First-principles data

rock-salt ScN (Fm-3m, no. 225); PBEsol; formation energy from the elements: -2.12 eV atom⁻¹ [measured: formation enthalpy -68 kcal/mol (298 K)]
MoErO4Br (P-1, no. 2); r2SCAN shifted to the HSE06 gap (remark: 4f levels left out); threshold energy for direct absorption of 1 per micrometer: 3.87 eV; calculated onset–gap separation (E_onset − E_gap): 0.88 eV; threshold energy for direct absorption of 10 per micrometer: 4.35 eV; optical absorption coefficient for vertical transitions at a wavelength of 589 nm: 0.00 per μm; theoretical maximum power conversion efficiency of a 0.5 μm thick solar cell from direct absorption: 0.5 %
Ba2CaMoO6 (I4/m); r2SCAN+U; formation energy from the elements: -2.92 eV atom⁻¹
Pt2GdGe2 (P4/nmm, no. 129); r²SCAN; number of 4s electrons per germanium atom in filled states: 1.4; normalized first moment of the occupied Ge 4s projected density of states about EF: -9.54 eV; number of 4p electrons per germanium atom in filled states: 2.9; normalized first moment of the occupied Ge 4p projected density of states about EF: -4.15 eV